Computed values

crystal	symmetry	method	proportion of the positive part of the thermal expansion coefficient α at 300 K cancelled by phonons with Grüneisen parameter γ < 0, from the r2SCAN functional [%]	mean linear thermal expansion coefficient at 300 K within the full quasi-harmonic approximation (r2SCAN) [×10⁻⁶ K⁻¹]	per-kelvin thermal expansion mismatch stress on a silicon wafer (using the r2SCAN expansivity) [MPa/K]
cubic PdNb3	Pm-3n	r2SCAN	0.00	6.7	1.16